First-principles data

r2SCAN+rVV10 gives ScZrSb2 [R-3m, no. 166] an energy above hull (E_hull) of 52 meV per atom, an energy of cohesion of 4.88 eV/atom, a density of states at the Fermi level of 0.55 per eV per atom, a bare Sommerfeld coefficient of 5.20 mJ/(mol K²), a mass density of 6.35 g/cm^3 and a formation energy E_f calculated with spin–orbit coupling (SOC) of -0.932 eV/atom.
r2SCAN+rVV10 predicts that NaIn2UBr8 [P2/m] has an energy above hull (E_hull) of 123 meV per atom, an energy of cohesion of 3.25 eV/atom, a density of states at the Fermi level of 0.54 per eV per atom, a bare Sommerfeld coefficient of 15.4 mJ/(mol K²), a mass density of 4.70 g/cm^3 and a formation energy E_f calculated with spin–orbit coupling (SOC) of -1.220 eV/atom.
r2SCAN gives Sr5In4Sn [P4/mmm, no. 123] an energy above hull (E_hull) of 75 meV per atom, an energy of cohesion of 2.75 eV/atom, a density of states at the Fermi level of 0.51 per eV per atom, a bare Sommerfeld coefficient of 11.9 mJ/(mol K²), a mass density of 5.06 g/cm^3 and a formation energy E_f calculated with spin–orbit coupling (SOC) of -0.568 eV/atom.
r2SCAN predicts that Mn4SiSb2 [I4/mcm] has an energy above hull (E_hull) of 105 meV per atom, an energy of cohesion of 3.42 eV/atom, a density of states at the Fermi level of 0.49 per eV per atom, a bare Sommerfeld coefficient of 8.12 mJ/(mol K²), a mass density of 6.63 g/cm^3 and a formation energy E_f calculated with spin–orbit coupling (SOC) of -0.176 eV/atom.